First-principles data

Cu2O3 (copper sesquioxide) in Fdd2, #43, oxygen interstitial (O_i), reservoirs: phases into which the host would decompose
functional: r²SCAN with HSE06 band edges
energy of defect formation with the Fermi level at the gap centre: 1.71 eV

PdSe2 (palladium diselenide) in P21/c, #14, hydrogen in an interstitial position (H_i), under the most favorable growth conditions for the defect
functional: r²SCAN+rVV10 with HSE06 band edges
remark: further charges may be stable
energy of defect formation with the Fermi level at the gap centre: 1.45 eV

MoTe2 in P-6m2, Mo vacancy, site 2h at 1/3 2/3 0.32, in the growth that favours it most
functional: r²SCAN+rVV10 with HSE06 band edges
remark: further charges may be stable
energy of defect formation with the Fermi level at the gap centre: 2.69 eV

tetradymite-type Sb2Te2Se, vanadium substituting for antimony, under the most favorable growth conditions for the defect
functional: r²SCAN+rVV10 with HSE06 band edges
energy of defect formation with the Fermi level at the gap centre: 0.53 eV

AgCuCdSiSe4 in I-4, Cr on Cu's site, in the growth that favours it most
functional: r²SCAN with HSE06 band edges
remark: further charges may be stable
energy of defect formation with the Fermi level at the gap centre: 1.35 eV

alpha-gallium(III) phosphate, nitrogen substituting for oxygen (N_O), growth environment most conducive to this defect, lattice site 6c (0.13, 0.73, 0.8)
functional: r²SCAN with HSE06 band edges
energy of defect formation with the Fermi level at the gap centre: 2.55 eV

Na14Mg2Te9 in P-3, I on Te's site, site 1a at 0 0 0, in the growth that favours it most
functional: r²SCAN+rVV10 with HSE06 band edges
energy of defect formation with the Fermi level at the gap centre: -0.05 eV

CaB2C2 in I4/mcm, #140, carbon vacancy (V_C), under the most favorable growth conditions for the defect
functional: r²SCAN with HSE06 band edges
remark: further charges may be stable
energy of defect formation with the Fermi level at the gap centre: 1.62 eV